First-principles data

- perovskite scandium chromite, Cr 2p level, reference: chromium, in space group 229: DFT (r2SCAN) E_B measured from E_VBM 574.99 eV, core-level shift 0.73 eV, initial-state contribution to the binding energy shift -1.34 eV, screening contribution to the core-level shift 2.08 eV
- Cd4TeSe3 in P-43m, Cd 3d core level, reference: cadmium, in space group 194: DFT (r2SCAN) E_B measured from E_VBM 404.37 eV, core-level shift -0.83 eV, initial-state contribution to the binding energy shift -1.77 eV, screening contribution to the core-level shift 0.94 eV
- BaTiOF4 in No. 57, F 1s level: hybrid DFT (HSE06) E_B measured from E_VBM 680.01 eV
- BaTeF6 in Fdd2, F 1s core level: hybrid DFT (HSE06) E_B measured from E_VBM 680.38 eV
- wolframite indium orthotantalate, Ta 4f level, reference: tantalum, in space group 229: DFT (r2SCAN) E_B measured from E_VBM 23.37 eV, core-level shift 1.77 eV, initial-state contribution to the binding energy shift -0.13 eV, screening contribution to the core-level shift 1.91 eV
- barium yttrium manganese oxide Ba5Y8Mn4O21 in No. 87, O 1s level: r2SCAN+U E_B measured from E_VBM 529.19 eV
- tetragonal strontium tin oxide, Sn 3d5/2 level: hybrid DFT (HSE06) E_B measured from E_VBM 480.78 eV
- grattarolaite (Fe3O3(PO4)), O 1s level, reference: IrO2, in space group 136: DFT (r2SCAN) E_B measured from E_VBM 528.96 eV, core-level shift -1.04 eV, initial-state contribution to the binding energy shift -2.55 eV, screening contribution to the core-level shift 1.51 eV
- silver cadmium indium sulfide AgCdInS3 in No. 8, In 3d5/2 level: hybrid DFT (HSE06) E_B measured from E_VBM 441.67 eV
- manganese(II) metasilicate clinopyroxene, Si 2p level, reference: silicon, in space group 227: DFT (r2SCAN) E_B measured from E_VBM 101.77 eV, core-level shift 2.98 eV, initial-state contribution to the binding energy shift 0.84 eV, screening contribution to the core-level shift 2.14 eV
- rocksalt barium monotelluride, Ba 3d level, reference: barium, in space group 229: DFT (r2SCAN) E_B measured from E_VBM 779.56 eV, core-level shift -0.94 eV, initial-state contribution to the binding energy shift -2.22 eV, screening contribution to the core-level shift 1.28 eV
- ordered LiTa0.5Nb0.5O3 in No. 146, O 1s level: hybrid DFT (HSE06) E_B measured from E_VBM 526.20 eV
- chalcopyrite CuAlS2 in I-42d, Al 2p3/2 core level: hybrid DFT (HSE06) E_B measured from E_VBM 73.40 eV
- clinopyroxene magnesium metagermanate, Ge 3d level, reference: germanium, in space group 227: DFT (r2SCAN) E_B measured from E_VBM 29.25 eV, core-level shift -0.11 eV, initial-state contribution to the binding energy shift -1.48 eV, screening contribution to the core-level shift 1.38 eV
- BaCa2MgSi2O8 in P-3, Si 2p3/2 core level: hybrid DFT (HSE06) E_B measured from E_VBM 98.06 eV
- MgCd2Se2S in Cmc21, Se 3d5/2 core level: hybrid DFT (HSE06) E_B measured from E_VBM 51.97 eV